## SbS2 (P21), (12-1) surface
r2SCAN+rVV10 results
specific surface energy: 0.31 J/m²

## Ca5Sn3O (I4/mcm), (111) surface
r²SCAN results
specific surface energy: 0.70 J/m²

## hexagonal KCuTe(11-23) surface (P63/mmc)
r2SCAN+rVV10 results
specific surface energy: 0.49 J/m²

## orthorhombic Li2MgGeO4 (lithium magnesium germanate) (Pmn21), (010) facet
r²SCAN results
specific surface energy: 0.55 J/m²

## hexagonal LuCu2Ga(10-12) surface (P63/mmc)
r²SCAN results
specific surface energy: 1.52 J/m²

## Pd4AuSn (C2/m), (110) surface, 14.2 Å film
r2SCAN-L results
remark: doubtful: it includes the strain energy of another functional's geometry
specific surface energy: 1.35 J/m²

## rhombohedral CsICl6(11-20) surface (R-3m), 15.0 Å slab
PET-OMat-S (machine-learned potential) results
specific surface energy: 0.02 J/m²

## SrPbSe2 (P4/mmm), (110) surface, 9.2 Å film
LDA results
remark: doubtful: it includes the strain energy of another functional's geometry
specific surface energy: 0.35 J/m²

## hexagonal Re3Pt4(11-20) surface (P63/m)
r²SCAN results
specific surface energy: 2.37 J/m²

## MAB phase manganese aluminum boride(001) surface (Cmmm), terminated by a half-occupied layer of Mn over AlB2
r²SCAN results
specific surface energy: 2.43 J/m²

## monoclinic Ca6FeN5(011) surface (C2)
r²SCAN results
remark: may be polar
specific surface energy: 0.70 J/m²

## Tb (P63/mmc), (21-30) surface
r2SCAN+rVV10 results
specific surface energy: 1.24 J/m²